Q: What does r2SCAN+rVV10 give for IrIn6Sb2 (P-62m)?
A: The nearest neighbours (Ir–In) is 2.81 Å and the nearest neighbours (In–Sb) is 3.02 Å.

Task: estimate the r2SCAN result for tetragonal Ca$_2$Pt$_3$CuAs$_4$ (P$\bar{4}$m2, tetragonal).
Answer: formation energy -0.75 eV/atom